Computed values

AgCrF6 (P-1) was studied in r²SCAN+U+rVV10, where its stiffness coefficient c44 equals 21.6 GPa, its stiffness coefficient c55 equals 38.2 GPa, its stiffness coefficient c66 equals 21.2 GPa, its stiffness coefficient c14 equals -13.8 GPa, its stiffness coefficient c15 equals 14.5 GPa and its stiffness coefficient c16 equals 0.2 GPa.

Within r2SCAN, YZr9O20 (P1) is found to have a stiffness coefficient c44 of 74.8 GPa, a stiffness coefficient c55 of 81.7 GPa, a stiffness coefficient c66 of 95.6 GPa, a stiffness coefficient c14 of -1.1 GPa, a stiffness coefficient c15 of -16.2 GPa and a stiffness coefficient c16 of 25.1 GPa.

Within r²SCAN+rVV10, Bi6GeSe10 (R-3m) is found to have a stiffness coefficient c11 of 88.5 GPa, a stiffness coefficient c12 of 24.5 GPa, a stiffness coefficient c13 of 20.5 GPa, a stiffness coefficient c33 of 38.9 GPa, a stiffness coefficient c44 of 20.0 GPa and a stiffness coefficient c14 of -9.9 GPa.

Within r2SCAN, pyrite-type SnN2 is found to have a stiffness coefficient c11 of 410 GPa, a stiffness coefficient c12 of 112 GPa and a stiffness coefficient c44 of 163 GPa.

Within r²SCAN+rVV10, Bi3GaS6 (Cmc21) is found to have a stiffness coefficient c44 of 18.5 GPa, a stiffness coefficient c55 of 18.0 GPa and a stiffness coefficient c66 of 15.3 GPa.

Within r²SCAN+U, Ag2CuCoO4 (P2/m) is found to have a stiffness coefficient c44 of 15.4 GPa, a stiffness coefficient c55 of 15.6 GPa, a stiffness coefficient c66 of 85.0 GPa, a stiffness coefficient c15 of 0.9 GPa, a stiffness coefficient c25 of -0.5 GPa and a stiffness coefficient c35 of 0.0 GPa.

Within r²SCAN+rVV10 and r²SCAN, Sr4Bi2O (I4mm) is found to have a stiffness coefficient c11 of 89.4 GPa, a stiffness coefficient c12 of 21.8 GPa, a stiffness coefficient c13 of 24.2 GPa, a stiffness coefficient c33 of 50.0 GPa, a stiffness coefficient c44 of 24.7 GPa and a stiffness coefficient c66 of 36.0 GPa.

Ti3CTe (Cmcm) was studied in r2SCAN, where its stiffness coefficient c44 equals 53.6 GPa, its stiffness coefficient c55 equals 89.1 GPa and its stiffness coefficient c66 equals 103 GPa.